| Crystal | Space group | System | Functional | Energy of a vacancy of O with the RPA's correction [eV] |
|---|---|---|---|---|
| scheelite-type calcium molybdate | I41/a, tetragonal | neutral missing O atom (V_O) | r²SCAN with the RPA's correction | 5.19 |